Crystal  Space group  System  Theory  Result
SrDy2Al2O7  I4/mmm  -  DFT (r2SCAN)  electron Frohlich coupling 2.46; electron polaron binding 165 meV; electron polaron mass 0.94 m_e; hole Frohlich coupling 4.08; hole polaron binding 276 meV; mean longitudinal polar phonon 64 meV
CaAgZn2  Cmcm  -  DFT (r2SCAN)  field gradient Vzz (Ca) 1.51 ×10²¹ V/m²; field gradient's asymmetry (Ca) 0.26; quadrupole coupling size (Ca) 1.49 MHz; highest NQR line (Ca) 0.317 MHz; field gradient Vzz (Ag) 7.28 ×10²¹ V/m²; field gradient's asymmetry (Ag) 0.71
K3CeSm3S8  R-3m  -  r2SCAN+rVV10 shifted to the HSE06 gap  refractive index at long wavelengths 2.16; electronic permittivity 4.65; refractive index at 589 nm 2.29; birefringence at long wavelengths 0.182; birefringence at 589 nm 0.251; onset of direct absorption at 1 per μm 2.85 eV
Ag3MnF6  P21/c  -  r2SCAN+U  electrons per atom (filled shells, Ag 4d) 9.9; band centre from the valence band top (filled shells, Ag 4d) -1.43 eV; electrons per atom (filled shells, Mn 3d) 4.8; band centre from the valence band top (filled shells, Mn 3d) -4.24 eV; electrons per atom (filled shells, F 2p) 5.7; band centre from the valence band top (filled shells, F 2p) -4.59 eV
Y4InSnC2  P-6m2  (11-20) surface, 5.4 Å film  vdW-DF2  work function 2.8 eV
AgSe2  Pnnm  -  DFT (r2SCAN)  calculated band gap 0.0 eV
CaCu5-type YFe5  #191  -  DFT (r2SCAN)  mean energy of a set of vacancies 2.20 eV
hexagonal Mg3MnN3  #194  -  DFT (r2SCAN)  energy above hull 119 meV/atom; cohesive energy 3.99 eV/atom; density 3.22 g/cm³